Q: What does AM05 give for Zr2PdCu [P4/mmm]?
A: The cell volume V (Z = 1) is 69.65 Å³.

Q: What does DFT-LDA give for W2ReO9 [P-3m1]?
A: The cell volume V is 160.2 Å³ and the number of atoms in the cell is 12.

Q: What does PET-OMAD-S (machine-learned potential) give for Sr3La4 [Cm, monoclinic]?
A: The cell volume V is 564.8 Å³, the number of formula units Z is 2 and the volume per atom is 40.34 Å³.

Q: What does PET-OMAD-S (machine-learned potential) give for AgAlSiO4 [I-4, tetragonal]?
A: The cell volume V is 186.1 Å³ and the number of atoms in the cell is 14.

Task: estimate the r2SCAN meta-GGA result for Na5Au13 [R3m, rhombohedral].
Answer: cell volume V (hexagonal axes) 1109 Å³ and number of atoms in the cell 54

Q: What does r2SCAN meta-GGA give for strontium diboride [P6/mmm, hexagonal]?
A: The cell volume V is 41.94 Å³, the number of formula units Z is 1 and the volume per atom is 13.98 Å³.

Q: What does vdW-DF-cx give for Zr3Se [Cmcm]?
A: The cell volume V is 327.3 Å³ and the number of atoms in the cell is 16.

Q: What does r2SCAN meta-GGA give for InAu2Sb [P-1, triclinic]?
A: The cell volume V (Z = 4) is 354.3 Å³.

Q: What does r²SCAN+rVV10 give for TaTe3 [P21/m, monoclinic]?
A: The cell volume V (Z = 4) is 441.3 Å³.

Task: estimate the r2SCAN meta-GGA result for TiTa2Au [P4mm].
Answer: cell volume V 69.60 Å³, number of atoms in the cell 4 and volume per atom 17.40 Å³

Q: What does SevenNet-l3i5 (machine-learned potential) give for Hg3Te2F2 [I213, cubic]?
A: The cell volume V is 746.6 Å³ and the number of atoms in the cell is 28.

Q: What does GGA-PBE give for TaMn3B4 [Pm, monoclinic]?
A: The cell volume V (16 atoms) is 145.0 Å³.